Calculated properties

formula  symmetry  case  method  result
tetragonal Zn₂GeS₄  No. 121  at 300 K  r²SCAN  50% quantile of the κL-weighted phonon frequency distribution for a 100 nm grain size 60 cm^-1; 90% quantile of the κL-weighted phonon frequency distribution for a 100 nm grain size 93 cm^-1
hexagonal Rh₆LaGeSb₃  No. 187  -  r²SCAN  total DOS at the Fermi energy calculated with SOC 0.55 per eV per atom
BaCuSn2Se4  Cmcm  119Sn Mössbauer spectrum  r2SCAN+rVV10  Sn isomer shift relative to CaSnO₃ or SnO₂ 3.31 mm/s; Mössbauer quadrupole splitting of tin 0.24 mm/s; Vzz(Sn) -2.75 ×10²¹ V/m²; EFG asymmetry parameter η at the Sn site 0.48
tetragonal InZn₂Y₅  No. 140  -  r²SCAN  size of the In NMR quadrupolar coupling CQ 62.6 MHz; highest NQR transition frequency for In 10.4 MHz